First-principles data

Compound  Symmetry  Method  γel [mJ/(mol K²)]
Ca₂CrO₄  I4/mmm  PBEsol+DMFT  36.792